Simulation summary

* LiCu2VS4 (P-42m): r2SCAN shear modulus 15 GPa, Young's modulus 39 GPa
* barium calcium antimonide BaCaSb4 (Pm): r²SCAN+rVV10 shear modulus 19.8 GPa, Young's modulus 50.2 GPa, Poisson ratio 0.27, density 5.72 g/cm³, hydrostatic bulk modulus 34.9 GPa, universal anisotropy index 0.91
* intermetallic LaY5Mg4 (P4/mmm): r2SCAN shear modulus 21.0 GPa, Young's modulus 53.1 GPa, Poisson ratio 0.27, density 3.85 g/cm³, hydrostatic bulk modulus 38.0 GPa
* intermetallic SrY2Al9 (R-3m): r2SCAN shear modulus 41.1 GPa, Young's modulus 104 GPa, Poisson ratio 0.27, density 3.48 g/cm³, hydrostatic bulk modulus 74.3 GPa, universal anisotropy index 0.50
* intermetallic Fe2Pd4Pt3 (C2/m): r2SCAN shear modulus 68.1 GPa, Young's modulus 184 GPa, Poisson ratio 0.35, density 14.2 g/cm³, hydrostatic bulk modulus 209 GPa, universal anisotropy index 1.1
* barium tin oxide Ba5Sn3O (I4/mcm): r²SCAN+rVV10 shear modulus 16 GPa, Young's modulus 39 GPa
* cobalt aluminum germanide CoAl6Ge2 (P-62m): r²SCAN+rVV10 shear modulus 59 GPa, Young's modulus 148 GPa
* Li3MgGeP3 (Cc): r2SCAN shear modulus 35 GPa, Young's modulus 85 GPa
* Rb3Br2Cl (P-3m1): r²SCAN+rVV10 shear modulus 12 GPa, Young's modulus 30 GPa
* ZrCu9In2 (R-3m): r2SCAN shear modulus 46.1 GPa, Young's modulus 124 GPa, Poisson ratio 0.35, density 8.82 g/cm³, hydrostatic bulk modulus 135 GPa, universal anisotropy index 0.24
* intermetallic NbNi12Zn3 (P4/mmm): r2SCAN shear modulus 88.4 GPa, Young's modulus 232 GPa, Poisson ratio 0.31, density 9.15 g/cm³, hydrostatic bulk modulus 202 GPa, universal anisotropy index 1.2
* Au3SbS3 (R3c): r2SCAN shear modulus 14.2 GPa, Young's modulus 37.1 GPa, Poisson ratio 0.31, density 8.37 g/cm³, hydrostatic bulk modulus 31.4 GPa, universal anisotropy index 0.49